Computed values

monoclinic MoY₂O₆ by derived from HSE06, and from the study of self-trapping (r2SCAN, with the carrier's self-interaction removed), with any spin-orbit correction -> theoretical E_g (incl. any SOC shift) − small electron polaron level depth 1.75 eV
Nb₅Ge₃ [I4/mcm] by r²SCAN -> ΔH_f -0.6 eV atom⁻¹
Ga₂CuPd₄Fe [P4/mmm] by r²SCAN -> ΔH_f -0.4 eV atom⁻¹
Nb3ReS8 [R3m] by GFN1-xTB (tight binding) (remark: doubtful: it relaxed to a cell whose proportions differ from the given one's by over 8%) -> lowest optical-branch frequency at the BZ center (negative for an imaginary mode) 97.46 cm^-1
In₂SbP [I4̄2d] by r²SCAN -> κ_L along the highest-κ direction at 300 K (r2SCAN, BTE) 14.04 W/mK, relative increase in r²SCAN κ_lat at T = 300 K on removing phonon-isotope scattering 0.37 %
RuCaAs₂ [P4/nmm] by r²SCAN -> wavelength at the reflectance minimum 460 nm, reflectance at the dip minimum 42 %
MoW₂O₇ [P1] by r2SCAN+U+rVV10 (remark: the magnetic order is undecided) -> largest atomic magnetic moment 1.52 μ_B, μ_0M 0.14 T
β-BBO, p-type transport by r2SCAN+SOC (remark: The holes are so heavy that they may hop rather than move in bands, which the calculation assumes) -> thermopower S with 1e+18 carriers/cm³ at 600 K 761 μV/K, thermopower S with 1e+19 carriers/cm³ at 600 K 563 μV/K, thermopower S with 1e+20 carriers/cm³ at 600 K 364 μV/K, thermopower S with 1e+21 carriers/cm³ at 600 K 159 μV/K
AsI3 [R-3] by r2SCAN+rVV10 -> one-dimensional r.m.s. amplitude of vibration of arsenic atoms at 298 K 0.159 Å, one-dimensional r.m.s. amplitude of vibration of iodine atoms at 298 K 0.162 Å
Rh₃Tl₂LiF₁₂ [R3̄m] by r²SCAN -> electron DOS mass m_de 18 m₀, effective density of states in the conduction band at 300 K 2e+21 cm⁻³, energy separation to the next conduction band 0.00 eV, effective mass (holes) 6.3 m₀, hole DOS mass m_dh 5.9 m₀, effective DOS N_v (T = 300 K) 3.6e+20 cm⁻³
SnZnAg₄ [P4/mmm] by r²SCAN -> density of states at the Fermi level 0.25 per eV per atom
SnBi₂S₅ [C2/m] by r²SCAN -> theoretical smallest valence-to-conduction band separation at the same k-point 1.65 eV
Y2ScSbO7 [Imma] by HSE06 -> theoretical smallest valence-to-conduction band separation at the same k-point 4.92 eV, theoretical band gap with SOC 4.74 eV, theoretical smallest direct gap including spin–orbit coupling (SOC) 4.93 eV
Ba2SrTeO6 [R-3], Li on Sr's site by r2SCAN with HSE06 band edges -> number of singly occupied orbitals in the +1 charge state 0.00, number of singly occupied orbitals in the 0 charge state 1, number of singly occupied orbitals in the -1 charge state 0.00
Ag3In [I4/mmm] by r²SCAN -> Re ε_r at 633 nm wavelength -19, ε_2 at 633 nm 9.6
Ni₄K₂Te₃Se [Amm2] by MS1 (remark: doubtful: it includes the strain energy of another functional's geometry) -> ΔH_f -0.4 eV atom⁻¹